{"compound": "Ge5Si", "space_group": "P3m1", "method": "GFN1-xTB (tight binding)", "unit cell volume (6 atoms) [Å³]": 143.7}
{"compound": "perovskite KTaO3", "method": "PBE", "unit cell volume [Å³]": 65.38, "number of formula units Z": 1, "volume per atom [Å³]": 13.08}
{"compound": "ZnAl2Se4", "space_group": "Fd-3m", "method": "r2SCAN+rVV10", "cell volume (Z = 8) [Å³]": 1176}
{"compound": "PbSn2Se3", "space_group": "P-3m1", "method": "LDA", "conventional cell volume [Å³]": 157.5, "number of formula units Z": 1}
{"compound": "Al5Mo7N14", "space_group": "Cmcm", "method": "r²SCAN", "volume of the unit cell [Å³]": 997.4, "number of formula units Z": 4}
{"compound": "AgPb", "space_group": "Pm-3m", "method": "r²SCAN", "unit cell volume (2 atoms) [Å³]": 47.66}
{"compound": "NbZrN2", "space_group": "P-6m2", "method": "MS-PBEl", "unit cell volume (4 atoms) [Å³]": 45.18}
{"compound": "Sr6MgFe2WO14", "space_group": "P4/n", "method": "r2SCAN+U", "unit cell volume (Z = 2) [Å³]": 618.7}
{"compound": "CuInSn6", "space_group": "R-3", "method": "r²SCAN", "remark": "doubtful: it relaxed to a cell whose proportions differ from the given one's by over 8%", "unit-cell volume (hexagonal axes, 24 atoms) [Å³]": 628.6}
{"compound": "CaPbTi2O6", "space_group": "Amm2", "method": "r²SCAN", "unit-cell volume (Z = 2) [Å³]": 254.8}
{"compound": "Sc4Ag4AlIn3", "space_group": "Imm2", "method": "r²SCAN", "conventional cell volume [Å³]": 488.4, "number of formula units Z": 2}
{"compound": "NaGaSe2", "space_group": "I-42d", "method": "r2SCAN+D3(BJ)", "cell volume V (16 atoms) [Å³]": 412.0}